{"compound": "δ-Ce11O20", "method": "r2SCAN+U", "states at Fermi level [per eV per atom]": 0.88, "unenhanced Sommerfeld coefficient [mJ/(mol K²)]": 64.2, "density [g/cm³]": 6.73}
{"compound": "SmCoC2", "space_group": "Amm2", "method": "DFT (r2SCAN)", "states at Fermi level [per eV per atom]": 0.33, "unenhanced Sommerfeld coefficient [mJ/(mol K²)]": 3.12, "density [g/cm³]": 7.72}
{"compound": "melt-quenched amorphous Ca70Ti30", "method": "DFT (r2SCAN)", "remark": "a learned potential made the glass; the alloy has partly unmixed", "states at Fermi level [per eV per atom]": 1.2, "bare Sommerfeld coefficient [×10⁻⁴ k_B/K per atom]": 3.5}
{"compound": "Na4LiCe3O8", "space_group": "R-3m", "method": "r2SCAN+U", "states at Fermi level [per eV per atom]": 0.51, "unenhanced Sommerfeld coefficient [mJ/(mol K²)]": 19.2, "density [g/cm³]": 4.71}